Calculated properties

crystal; symmetry; method; result
cubic In2Ge2O7 (indium germanate); Fd-3m; r2SCAN; "mean In on-site force constant 210 N/m; mean Ge on-site force constant 436 N/m; mean O on-site force constant 253 N/m"
monoclinic ScOI (scandium oxyiodide); C2/m; r2SCAN+rVV10; "mean Sc on-site force constant 211 N/m; mean O on-site force constant 205 N/m; mean I on-site force constant 61 N/m"
α-potassium octahydrotriborate; -; r2SCAN; "mean K on-site force constant 23 N/m; mean B on-site force constant 464 N/m; mean H on-site force constant 146 N/m"
orthorhombic Cd4Te3Se; Pmm2; r2SCAN+rVV10; "mean Cd on-site force constant 79 N/m; mean Te on-site force constant 108 N/m; mean Se on-site force constant 107 N/m"
rutile manganese(II) fluoride; P42/mnm; r2SCAN+U; "mean Mn on-site force constant 162 N/m; mean F on-site force constant 91 N/m"
hexagonal V3AsTe3; P63/m; r2SCAN; "mean V on-site force constant 147 N/m; mean As on-site force constant 154 N/m; mean Te on-site force constant 119 N/m"